Calculated properties

Hf2CS MAX phase | DFT-r2SCAN | unit-cell volume 118.8 Å³ | number of formula units Z 2
C12H15Cl3 (space group P-1) | r2SCAN+rVV10 | unit cell volume 577.8 Å³ | number of atoms in the cell 60
SnO2 (space group P-3m1) | DFT (LDA) | unit cell volume (3 atoms) 38.64 Å³
Y2AgHgGa4Al2 (space group C222) | HSE12 | volume of the unit cell (20 atoms) 389.9 Å³
Ba2InAs2F (space group P212121) | r2SCAN+rVV10 | cell volume (24 atoms) 662.6 Å³ | volume per atom 27.61 Å³
Zr3Fe2Cu (space group P4/mmm) | DFT-r2SCAN | conventional cell volume 97.41 Å³ | number of formula units Z 1
Cr3Au2Si6 (space group Immm) | DFT-r2SCAN | unit cell volume 850.7 Å³ | number of formula units Z 6 | volume per atom 12.89 Å³
ScYO3 (space group R3c) | SevenNet-l3i5 (machine-learned potential) | unit cell volume (hexagonal axes) 396.1 Å³ | number of formula units Z 6
CuCdI3 (space group C2/m) | r2SCAN+D3(BJ) | volume of the conventional unit cell 658.5 Å³ | number of atoms in the cell 20
Li2B4O7 (space group I41cd) | DFT-PBE | cell volume V (104 atoms) 996.3 Å³ | volume per atom 9.580 Å³
Sc5HfN6 (space group C2/m) | PET-OMAD-S (machine-learned potential) | volume of the unit cell 267.4 Å³ | number of atoms in the cell 24 | volume per atom 11.14 Å³
Pb3CaTe4 (space group Cmmm) | BEEF-vdW | cell volume 575.5 Å³ | number of atoms in the cell 16 | volume per atom 35.97 Å³
Mo2Ga2C (space group P-3m1) | DFT-r2SCAN | unit cell volume (5 atoms) 71.30 Å³
Ag6Cu (space group Immm) | PET-OMat-S (machine-learned potential) | conventional cell volume (Z = 2) 238.3 Å³
CoNiF4 (space group P21/c) | DFT-PBEsol | unit cell volume (Z = 2) 133.0 Å³ | volume per atom 11.08 Å³
CuAg2PCl6 (space group R3) | SevenNet-0+D3(BJ) (machine-learned potential) | cell volume V (hexagonal axes, Z = 3) 924.2 Å³